compound	space group	case	functional	result
InSnTe	R3̄m, rhombohedral	absolute temperature 300 K	r2SCAN+rVV10	median group velocity vg of the heat carriers in the most thermally resistive direction 0.93 km/s; median τ of heat-carrying phonons along the direction of lowest κ 120 ps
BaGa₂Se₄	Cccm, orthorhombic	absolute temperature 300 K	r2SCAN+rVV10	median velocity of phonons carrying heat along the best-conducting direction 1.4 km/s; median heat-carrier lifetime in the most thermally conductive direction 13 ps
MgAs₂O₆	P6₃/mcm, hexagonal	absolute temperature 300 K	r2SCAN	median velocity of phonons carrying heat along the best-conducting direction 4.1 km/s; median heat-carrier lifetime in the most thermally conductive direction 6.8 ps
Cr2WF8	P-1	at 300 K	r2SCAN+U	median velocity of phonons carrying heat along the best-conducting direction 2.1 km/s; median heat-carrier lifetime in the most thermally conductive direction 2.1 ps
RbTlMgF₄	I4mm, tetragonal	absolute temperature 300 K	r2SCAN	median velocity of phonons carrying heat along the best-conducting direction 1.6 km/s; median heat-carrier lifetime in the most thermally conductive direction 1.1 ps
MnSnO4	Cmmm	at 300 K	r2SCAN+U	median velocity of phonons carrying heat along the best-conducting direction 3.6 km/s; median heat-carrier lifetime in the most thermally conductive direction 11 ps
AgGa₅Se₄S₄	P4̄2m, tetragonal	absolute temperature 600 K	r2SCAN	median velocity of phonons carrying heat along the best-conducting direction 1.4 km/s; median heat-carrier lifetime in the most thermally conductive direction 5.5 ps
SiSe₂ (silicon(IV) selenide)	P2₁/c, monoclinic	absolute temperature 300 K	r2SCAN+rVV10	median velocity of phonons carrying heat along the best-conducting direction 1.3 km/s; median heat-carrier lifetime in the most thermally conductive direction 13 ps